Formula; Symmetry; System; Method; Result
ordered GaSb0.5P0.5; #122; -; r2SCAN; "shear modulus 44.9 GPa; Young's modulus 110 GPa; Poisson ratio 0.23; density 5.03 g/cm³; hydrostatic bulk modulus 68.1 GPa; universal anisotropy index 0.41"
Ag1 Pt1 Sr3; #65; -; r2SCAN; states at Fermi level with spin-orbit coupling 0.29 per eV per atom
Fe3 N2 (010); #57; top layer Fe, then Fe2N, 2 N and Fe2N; r2SCAN; moment within spheres of topmost atoms (Fe) 2.29 μB
LiLaZn2Ge2; P-3m1; -; r2SCAN; "permittivity at 633 nm (ε1) 7.7; permittivity at 633 nm (ε2) 20"
Ca1 F1 Sb1 Te2; #129; -; r2SCAN+rVV10; "nearest neighbours (Ca–F) 2.42 Å; nearest neighbours (Sb–Te) 2.76 Å"
trirutile Bi2MgO6; -; Bi self-interstitial; r2SCAN with HSE06 band edges; "transition level above valence band (+3/+2) 0.93 eV; transition level below conduction band (+3/+2) 0.11 eV; transition level above valence band (+2/+1) 0.99 eV; transition level below conduction band (+2/+1) 0.05 eV; transition level above valence band (+1/0) 1.02 eV; transition level below conduction band (+1/0) 0.01 eV"
hexagonal MnPtGa; P63/mmc; -; PBEsol; "electron phonon coupling lambda (carriers by spin, minority) 0.62; transport electron phonon coupling (carriers by spin, minority) 0.67"
Cd1 F8 Na6; #225; -; r2SCAN shifted to the HSE06 gap; "refractive index at long wavelengths 1.36; electronic permittivity 1.86; refractive index at 589 nm 1.37; Abbe number 84; onset of direct absorption at 1 per μm 7.74 eV; calculated onset above band gap 0.90 eV"